barium metatantalate (P-31m) was studied in DFT-PBEsol, where its lowest optical phonon at the zone centre (negative if imaginary) equals 22.85 cm⁻¹, its mean electronic relative permittivity equals 4.016, its long-wavelength refractive index (mean over directions) equals 2.004 and its birefringence (extraordinary less ordinary index) equals -0.267.